Computed values

Crystal & Space group & Case & Theory & Remark & Result \\
\hline
HfBa$_{2}$Se$_{2}$S$_{2}$ & I4/mmm & valence-band holes & r²SCAN+SOC & The undoped crystal's own electrons and holes change the coefficient by 10 μV/K or more up to 10¹⁹ per cm³ at 900 K, and the second set's often at heavier doping and lower temperature too. Those values hang on the gap, and on giving electrons and holes the same relaxation time. r2SCAN usually makes a gap too narrow. HSE06 gives these bands a gap of 1.27 eV & Seebeck coefficient at 900 K (doping 1e+19 per cm³) 518 μV/K; Seebeck coefficient at 900 K (doping 1e+20 per cm³) 344 μV/K; Seebeck coefficient at 900 K (doping 1e+21 per cm³) 166 μV/K \\
α-PbCsCl$_{3}$ & - & electrons as charge carriers & HSE06+SOC & - & Seebeck coefficient at 900 K (doping 1e+18 per cm³) -440 μV/K; Seebeck coefficient at 900 K (doping 1e+19 per cm³) -250 μV/K; Seebeck coefficient at 900 K (doping 1e+20 per cm³) -103 μV/K \\
HfMgN$_{2}$ & Pnma & electrons as charge carriers & HSE06+SOC & - & Seebeck coefficient at 900 K (doping 1e+18 per cm³) -622 μV/K; Seebeck coefficient at 900 K (doping 1e+19 per cm³) -424 μV/K; Seebeck coefficient at 900 K (doping 1e+20 per cm³) -232 μV/K; Seebeck coefficient at 900 K (doping 1e+21 per cm³) -83 μV/K \\
LiInI$_{4}$O$_{12}$ & P-1 & electrons as charge carriers & HSE06+SOC & - & Seebeck coefficient at 900 K (doping 1e+18 per cm³) -706 μV/K; Seebeck coefficient at 900 K (doping 1e+19 per cm³) -508 μV/K; Seebeck coefficient at 900 K (doping 1e+20 per cm³) -312 μV/K; Seebeck coefficient at 900 K (doping 1e+21 per cm³) -128 μV/K \\